Q: What does GFN1-xTB (tight binding) give for InAl3P2As2 in Fmm2?
A: The cell volume V (64 atoms) is 1439 Å³.

Q: What does r2SCAN give for KSeO3 in P321?
A: The conventional cell volume is 597.6 Å³, the number of formula units Z is 6 and the volume per atom is 19.92 Å³.

Task: estimate the PBEsol result for Pd2AgAs in Fm-3m.
Answer: volume of the conventional unit cell 246.8 Å³ and number of atoms in the cell 16

Q: What does r2SCAN give for Nd4Sm2O9 in C2/m?
A: The conventional cell volume is 467.1 Å³, the number of atoms in the cell is 30 and the volume per atom is 15.57 Å³.

Task: estimate the PET-OMat-S (machine-learned potential) result for TiNb in P3m1.
Answer: cell volume V 108.4 Å³ and number of formula units Z 3

Task: estimate the r²SCAN+rVV10 result for Si2AsP in R3m.
Answer: cell volume (hexagonal axes) 259.4 Å³ and number of formula units Z 3

Q: What does MACE-MPA-0 (machine-learned potential) give for SnGeSi2O8 in C2?
A: The cell volume is 402.2 Å³, the number of atoms in the cell is 24 and the volume per atom is 16.76 Å³.

Q: What does PBEsol give for ScRu2Si2 in I4/mmm (remark: doubtful: it relaxed to a cell whose proportions differ from the given one's by over 8%)?
A: The cell volume V (10 atoms) is 154.7 Å³.

Q: What does EAM (force field) give for Pt3Al in P-6m2 (remark: doubtful: it relaxed to a cell whose proportions differ from the given one's by over 8%)?
A: The cell volume V (Z = 1) is 61.53 Å³.

Task: estimate the rev-vdW-DF2 result for TaMo3S8 in Imm2.
Answer: cell volume V 435.3 Å³ and number of atoms in the cell 24

Q: What does r²SCAN+rVV10 give for Tl9ThTe6 in I4/m?
A: The unit cell volume (Z = 2) is 1052 Å³.

Q: What does r²SCANh give for Ca5(BO3)3F in Cm?
A: The volume of the conventional unit cell (Z = 2) is 450.4 Å³.

Task: estimate the PBEsol result for Ti3Si5Ge in C2.
Answer: conventional cell volume (18 atoms) 253.6 Å³

Task: estimate the PBE result for SnPbTe2 in P4/mmm.
Answer: unit cell volume (Z = 1) 136.6 Å³ and volume per atom 34.15 Å³

Q: What does PET-OMat-S (machine-learned potential) give for NiCuAl2 in P4/mmm?
A: The unit cell volume (4 atoms) is 50.31 Å³ and the volume per atom is 12.58 Å³.

Task: estimate the r²SCAN+rVV10 result for V2OH4 in C2/m.
Answer: volume of the unit cell (14 atoms) 96.85 Å³

Task: estimate the rVV10 result for HgI2Br in P1.
Answer: cell volume (Z = 2) 300.4 Å³ and volume per atom 37.55 Å³

Q: What does PET-OMat-S (machine-learned potential) give for Ti3In in Cmcm?
A: The volume of the unit cell is 290.9 Å³ and the number of formula units Z is 4.

Task: estimate the r²SCAN+D4 result for Sc2CBr2 in P-3m1.
Answer: unit cell volume (5 atoms) 100.3 Å³ and volume per atom 20.07 Å³

Task: estimate the r2SCAN result for IrNiIn4 in P4/mmm.
Answer: cell volume V (Z = 1) 123.1 Å³ and volume per atom 20.52 Å³

Q: What does SevenNet-0 (machine-learned potential) give for gamma-MoC in P-6m2?
A: The unit cell volume is 21.04 Å³ and the number of atoms in the cell is 2.

Task: estimate the LDA result for Cs2TiBrCl5 in I4mm.
Answer: volume of the unit cell (Z = 2) 491.0 Å³ and volume per atom 27.28 Å³

Task: estimate the r²SCAN+rVV10 result for Sc3Si2 in P4/mbm.
Answer: unit-cell volume (Z = 2) 192.7 Å³

Q: What does HSE06+D3 give for CsMgAs in P4/nmm?
A: The unit cell volume is 171.1 Å³ and the number of atoms in the cell is 6.